Simulation summary

InBiO2 (P6_3/mmc)
functional: r2SCAN
per-atom electron population of the occupied In(5p) states: 0.7
barycentre of the filled part of the In 5p band referenced to the Fermi energy: -5.18 eV
per-atom electron population of the occupied O(2p) states: 4.9
barycentre of the filled part of the O 2p band referenced to the Fermi energy: -4.46 eV

C26H42N4 (P-1)
functional: r2SCAN+rVV10
per-atom electron population of the occupied C(2p) states: 2.9
occupied C 2p band centre relative to the VBM: -5.89 eV
per-atom electron population of the occupied H(1s) states: 0.7
occupied H 1s band centre relative to the VBM: -6.14 eV
per-atom electron population of the occupied N(2p) states: 3.2
occupied N 2p band centre relative to the VBM: -4.94 eV